Computed values

| Formula | Functional | Remark | Conduction-band offset (CrGeTe<sub>3</sub> minus KDyS<sub>2</sub>) [eV] |
|---|---|---|---|
| rhombohedral CrGeTe<sub>3</sub>(0001)/rhombohedral KDyS<sub>2</sub>(0001) heterointerface | r2SCAN+rVV10 with HSE06 band edges | 4f levels left out | -2.70 |